{"compound": "Bi2ZrSnS6", "space_group": "P21/m", "method": "r²SCAN+rVV10", "conventional cell volume [Å³]": 506.6, "number of atoms in the cell": 20}
{"compound": "Cu2ZnGeSe3Te", "space_group": "No. 8", "method": "SevenNet-l3i5 (machine-learned potential)", "cell volume [Å³]": 381.1, "number of formula units Z": 2}
{"compound": "Na3BiS4", "space_group": "P63/mmc", "method": "r²SCAN+rVV10", "conventional cell volume [Å³]": 356.8, "number of formula units Z": 2}
{"compound": "WMoS3Se", "space_group": "No. 156", "method": "GFN1-xTB (tight binding)", "remark": "doubtful: it relaxed to a cell whose proportions differ from the given one's by over 8%", "cell volume V (6 atoms) [Å³]": 106.4}
{"compound": "BaSrHfSnO6", "space_group": "P4/n", "method": "r2SCAN", "unit cell volume (Z = 2) [Å³]": 278.1}
{"compound": "Ti2Mo2C3", "space_group": "No. 2", "method": "PBEsol", "unit-cell volume (7 atoms) [Å³]": 78.50}
{"compound": "LaCuGa6", "space_group": "No. 123", "method": "r2SCAN", "unit cell volume (Z = 1) [Å³]": 148.4, "volume per atom [Å³]": 18.55}
{"compound": "HfSiO4", "space_group": "No. 216", "method": "PBE", "cell volume V (24 atoms) [Å³]": 552.7, "volume per atom [Å³]": 23.03}
{"compound": "Ti16Ru15Sb", "space_group": "No. 225", "method": "r2SCAN", "cell volume (128 atoms) [Å³]": 1875}
{"compound": "Co5Ni6Pd", "space_group": "No. 65", "method": "r2SCAN", "volume of the unit cell (Z = 2) [Å³]": 264.5, "volume per atom [Å³]": 11.02}
{"compound": "Na2S3", "space_group": "No. 44", "method": "r²SCAN+rVV10", "unit cell volume (Z = 2) [Å³]": 234.0}
{"compound": "BaSrZrNbO6", "space_group": "P4mm", "method": "r2SCAN", "unit cell volume [Å³]": 140.3, "number of atoms in the cell": 10}